Calculated properties

ScW [P4/mmm, No. 123] | r2SCAN | total magnetic moment per formula unit: 0.00 Bohr magnetons
CrAu4 [C2/m, No. 12] | optB88-vdW | magnetic moment: 0.00 μB per formula unit
Cs2Pt(CN)6 [Fm-3m] | r2SCAN+rVV10 | net moment: 0.00 μB/formula unit
Lu2PoO2 [I4/mmm, No. 139] | r2SCAN+rVV10 | magnetic moment per formula unit: 0.00 μB
Fe5Co3PtNi [P4mm, No. 99] | PBEsol (remark: another spin order may be lower) | total spin moment: 19.46 μB/formula unit
NbMoO5Cl [Pm, No. 6] | r2SCAN+rVV10 | magnetic moment: 0.00 μB/formula unit
PtFe [R-3m, No. 166] | WC (remark: not the ground state) | net moment per formula unit: 0.00 μB
VNF [Cmmm, No. 65] | r2SCAN+D3(BJ) (remark: not the ground state) | total magnetic moment: 1.00 μB per formula unit
chalcopyrite copper aluminum disulfide [I-42d, No. 122] | r2SCANh | total spin moment: 0.00 μB per formula unit
weissbergite (TlSbS2) [P-1] | r2SCAN | total magnetic moment per formula unit: 0.00 Bohr magnetons
ZnIn2GeO6 [R3, No. 146] | HSE06 | magnetic moment per formula unit: 0.00 μB
CoPt3Ni3 [Imm2, No. 44] | r2SCAN+rVV10 (remark: another spin order may be lower) | total magnetic moment: 5.60 μB/formula unit
Mn2CoSn [F-43m, No. 216] | HSE06 (remark: other calculations of this phase find no net moment) | net magnetic moment: 9.0 μB per formula unit
Ni6Cu5Al [Immm, No. 71] | r2SCAN | net magnetic moment: 0.00 μB/formula unit
Mn5Co [Cmmm, No. 65] | SOGGA (remark: doubtful: the run may have ended in a false, metastable or unconverged electronic or spin state) | total magnetic moment: 0.00 μB/formula unit
Fe2RuNi2 [I4mm, No. 107] | rSCAN (remark: another spin order may be lower) | magnetic moment: 6.30 μB/formula unit
Ca6PtHg3 [Immm, No. 71] | r2SCAN | net magnetic moment: 0.00 μB/formula unit
OsO2 [P42/mnm] | RPBE | total spin moment: 0.00 μB per formula unit
Zr2PoO6 [P-31m, No. 162] | r2SCAN | total magnetic moment per formula unit: 0.00 Bohr magnetons
LuCuO2 [R-3m, No. 166] | r2SCAN | magnetic moment: 0.00 μB/formula unit
antimony(III) oxyfluoride (SbOF) [Pbcm, No. 57] | r2SCAN+D4 | magnetic moment: 0.00 μB per formula unit
SrTa6O16 [Amm2] | r2SCAN | magnetic moment: 0.00 μB/formula unit
Ca2TaMoO6 [P21/c] | r2SCAN+U | net moment: 0.00 μB/formula unit
Cs2P3 [Fmmm, No. 69] | r2SCAN+rVV10 | magnetic moment: 0.00 μB per formula unit